First-principles data

crystal, space group, system, functional, remark, result
junction between KNbₓSb₁₋ₓO₃ (x = 0.25) and YₓBi₁₋ₓScO₃ (x = 0.5) grown on KNb₀.₂₅Sb₀.₇₅O₃(001), -, -, a dielectric-dependent hybrid+SOC, -, valence band discontinuity ΔEv (positive if higher in KNb₀.₂₅Sb₀.₇₅O₃) -1.471 eV; theoretical Eg(KNb₀.₂₅Sb₀.₇₅O₃) 3.201 eV; theoretical Eg(Y₀.₅Bi₀.₅ScO₃) 4.197 eV
LaSi₂ on top of BeTe(110), -, -, r²SCAN, -, areal energy density of the interface -0.0822 J m-2
(BiₓSb₁₋ₓ)₂MgO₆ (x = 0.25), "P4₂/mnm, no. 136", chemically disordered alloy, r²SCAN, -, mixing enthalpy 5.8 meV atom⁻¹; regular-solution interaction parameter 0.139 eV per shared site; calculated density 6.49 g cm⁻³; relative volume deviation from Vegard's law 0.0 %
R-3m MoB2(10-14) on Fddd TiSi2(111), -, -, r2SCAN+rVV10, -, work of separation W_sep 2.73 J m-2; shortest interatomic distance across the interface 2.02 Å; contact potential difference V_CPD 0.333 eV
CrSi2-type Ge₂Nb, -, -, r²SCAN, -, plasma frequency ωp 3.44 eV; root-mean-square Fermi velocity 3.81 ×10⁵ m/s; ρ0λ product 17.8 ×10⁻¹⁶ Ω m²; minimum plasma energy ħω_p 3.29 eV; highest plasma frequency ωp in any direction 3.71 eV; best-axis ρλ 17.6 ×10⁻¹⁶ Ω m²
C₂Cl₄S₂, "P2₁/c, no. 14", -, G0W0+BSE, -, Eb (lowest direct exciton) 2.078 eV; excitation energy of the lowest-lying bright excitonic state 4.316 eV; index of refraction at 589 nm (excitons included) 1.926
Al₂FeSc₆, "P-62m, no. 189", -, r²SCAN, -, elastic constant C11 112 GPa; elastic constant C12 48.5 GPa; elastic constant C13 50.9 GPa; elastic constant C33 98.0 GPa; elastic constant C44 53.6 GPa
CdTe₅Zn₄, "P3m1, no. 156", -, Stillinger-Weber (force field), -, softest optical mode frequency at q = 0 (negative if unstable) 16.07 cm⁻¹
Sn2SiGeO8, I-4m2, -, HSE06, -, calculated density 5.898 g cm⁻³; nearest-neighbor distance averaged over all atoms 1.749 Å; unit-cell parameter a 6.507 Å; unit-cell parameter c 6.199 Å; average nearest-neighbor distance at the 8-coordinate Sn site 2.182 Å
AgPt₁₂Rh₅, "C2/m, no. 12", -, r²SCAN, -, magnetic moment at the Ag site 0.04 Bohr magnetons
As₂GePb, "I-42d, no. 122", -, PET-OMat-S (machine-learned potential), doubtful: it relaxed to a cell whose proportions differ from the given one's by over 8%, softest optical mode frequency at q = 0 (negative if unstable) 39.61 cm⁻¹
As₂O₆Tl, "P-31m, no. 162", at T = 600 K, r²SCAN, -, a-axis lattice thermal conductivity of a single 100 nm grain 3.9 W m-1 K-1; κL along b in a single 100 nm grain 3.9 W m-1 K-1; c-axis lattice thermal conductivity of a single 100 nm grain 0.48 W m-1 K-1
Ca₂O₈Zr₃, "C2/m, no. 12", Naᵢ, "r2SCAN, against HSE06's band edges", -, position of the defect's donor level below E_CBM 0.61 eV; deepest defect level measured from the nearest band edge 0.61 eV
"melt-quenched amorphous zirconium hafnium lanthanum oxynitride (Hf/(Zr+Hf+La) = 0.27, La/(Zr+Hf+La) = 0.15, N/(N+O) = 0.28)", -, -, r2SCAN+rVV10, a learned potential made the glass, mass density (ρ) 6.81 g cm⁻³
Mo₂O₁₁V₂, "R-3m, no. 166", -, r2SCAN+rVV10, -, avg. Bader charge (V) 2.44 e; avg. Bader charge (Mo) 2.77 e; avg. Bader charge (O) -0.95 e
amorphous Hf2Pr2O7 on GaN, -, -, r2SCAN with hybrid band edges, a learned potential made the glass; 4f levels left out, valence band offset (barrier for holes) 0.715 eV
At₂Br₄Cs₂Nb, "I4/mmm, no. 139", -, HSE06, -, maximum absolute local magnetic moment on Nb (atomic-sphere integration) 0.70 Bohr magnetons
HgTe₄Zn₃, "Pmn2₁, no. 31", V_Hg, r2SCAN+rVV10 with HSE06 band edges, further charges may be stable, number of unpaired electrons per defect of charge 0 0.00; number of unpaired electrons per defect of charge -1 1; number of unpaired electrons per defect of charge -2 0.00
"melt-quenched amorphous O-In-Ga-Zn (14.3 at.% In, 14.3 at.% Ga and 14.3 at.% Zn, balance O)", -, N_O, HSE06, this method failed its lab check; a learned potential made the glass, standard deviation over sites of the +1/0 transition level above the valence band edge 0.42 eV; standard deviation over sites of the 0/-1 transition level above the valence band edge 0.37 eV; standard deviation over sites of the +1/-1 transition level above the valence band edge 0.31 eV
Au₂La₅Rh, "Pbam, no. 55", -, r²SCAN, -, avg. Bader charge (La) 1.13 e; avg. Bader charge (Rh) -1.84 e; avg. Bader charge (Au) -1.90 e
BaCu2Ge3O9·H2O, Cmcm, -, r2SCAN+U, -, O–H nearest-neighbor distance 0.99 Å; Ge–O nearest-neighbor distance 1.75 Å; Cu–O nearest-neighbor distance 1.93 Å; Ba–O nearest-neighbor distance 2.79 Å
IrSb₂Ta₉, "P-3, no. 147", -, PBEsol, -, "lowest principal resistivity ρ_min at 300 K (phonon scattering only) 275.42 μΩ-cm; maximum-to-minimum directional resistivity ratio 1.20; phonon-limited electrical resistivity at 77 K from the Ziman formula 57.81 μΩ-cm; relative temperature coefficient of the electron-phonon resistivity, d(ln ρ)/dT, at 300 K 0.347 % per K; Drude transport lifetime τtr at T = 300 K 5.2 fs; plasma frequency (PBEsol) 1.80 eV"
ZrSe2 on WTe2, -, -, r2SCAN+rVV10 with HSE06 band edges, "unreliable, as it has next to no gap; this method failed a lab check: barrier for holes", valence band discontinuity ΔEv (positive if higher in WTe₂) 1.104 eV
BaSiSr, "Pnma, no. 62", -, DD-RSH-CAM with spin-orbit coupling, -, theoretical excess of the smallest direct bandgap over the fundamental bandgap at the DD-RSH-CAM level 0.00 eV